Computed values

Q: What does Stillinger-Weber (force field) give for trigonal Cd2SSe (P3m1, No. 156)?
A: The volume of the conventional unit cell is 209.8 Å³ and the number of formula units Z is 2.

Q: What does rigid-ion Morse (force field) give for monoclinic SnGe2O6 (C2, No. 5)?
A: The conventional cell volume is 410.3 Å³ and the number of formula units Z is 2.

Q: What does DFT-LDA give for cubic Ag2NiSn (Fm-3m, No. 225)?
A: The volume of the unit cell (Z = 4) is 252.6 Å³ and the volume per atom is 15.79 Å³.

Q: What does r²SCAN+rVV10 give for triclinic Gd4Zr3O12 (P-1, No. 2)?
A: The unit cell volume is 257.8 Å³, the number of atoms in the cell is 19 and the volume per atom is 13.57 Å³.

Task: estimate the optB88-vdW result for trigonal TaNb2Ru2N5 (P3m1, No. 156).
Answer: unit cell volume (10 atoms) 108.0 Å³

Task: estimate the DFT-LDA result for LiMgPdSn-type CrFeCoGa.
Answer: volume of the unit cell 173.0 Å³ and number of formula units Z 4

Q: What does r2SCAN meta-GGA give for tetragonal Y2Pt3ZnSi4 (P-4m2, No. 115)?
A: The unit-cell volume is 171.1 Å³ and the number of atoms in the cell is 10.

Q: What does r2SCAN meta-GGA give for hexagonal LiTi2CO2 (P63/mmc, No. 194)?
A: The cell volume V is 115.6 Å³ and the number of formula units Z is 2.

Task: estimate the DFT (PBEsol) result for monoclinic Y4Bi2AsTe (P2/m, No. 10).
Answer: conventional cell volume 224.4 Å³, number of atoms in the cell 8 and volume per atom 28.05 Å³

Q: What does r2SCAN meta-GGA give for A-type Sm2O3?
A: The conventional cell volume (5 atoms) is 73.40 Å³ and the volume per atom is 14.68 Å³.

Task: estimate the SevenNet-0 (machine-learned potential) result for tetragonal LiLa3In4 (I4mm, No. 107).
Answer: conventional cell volume (16 atoms) 465.9 Å³ and volume per atom 29.12 Å³

Q: What does DFT (PBEsol) give for γ-TiAl?
A: The cell volume is 31.56 Å³ and the number of atoms in the cell is 2.